Calculated properties

| compound | symmetry | method | remark | result |
|---|---|---|---|---|
| NiPt3Ge2Si2 | Pm, #6 | PBE | - | cell volume (8 atoms) 123.5 Å³ |
| ReCrCaSrO6 | F-43m, #216 | PBE | doubtful | cell volume 475.0 Å³; number of atoms in the cell 40 |
| PbMg5Se6 | C2/m | r²SCAN+rVV10 | - | cell volume 525.2 Å³; number of formula units Z 2 |
| Sn7Si | P-43m | PET-OMat-S (machine-learned potential) | - | cell volume (8 atoms) 275.7 Å³ |
| Cr23C6 | Fm-3m, #225 | r²SCAN+D4 | - | cell volume 1201 Å³; number of atoms in the cell 116 |
| FeNaO2 | C2/c, #15 | r²SCAN+U | - | cell volume 449.3 Å³; number of formula units Z 8 |
| C15 Co2Hf | - | r²SCAN-L | - | cell volume (24 atoms) 332.9 Å³ |
| KNaEuNbO5 | P4/nmm | r2SCAN | - | cell volume (Z = 2) 264.8 Å³ |
| ScZnIn | P-62m | r2SCAN | - | cell volume (Z = 3) 177.2 Å³ |
| Ga3PtSc4 | Pmm2, #25 | r2SCAN | - | cell volume (8 atoms) 154.5 Å³ |
| MgEuCs4Te4 | I222, #23 | PBE | - | cell volume 996.0 Å³; number of formula units Z 2 |
| PbNi6Y12 | Im-3, #204 | r2SCAN | - | cell volume 927.6 Å³; number of formula units Z 2 |
| AlLiTe2 | I-42d, #122 | PBEsol | - | cell volume (Z = 4) 471.3 Å³ |
| wurtzite InSb | P6_3mc, #186 | PBEsol | - | cell volume 138.5 Å³; number of formula units Z 2; volume per atom 34.62 Å³ |
| CaNaSb | F-43m, #216 | r2SCAN | - | cell volume 399.7 Å³; number of atoms in the cell 12; volume per atom 33.31 Å³ |
| Zr2LaNaO6 | Pmc2_1, #26 | r2SCAN | - | cell volume 268.4 Å³; number of formula units Z 2 |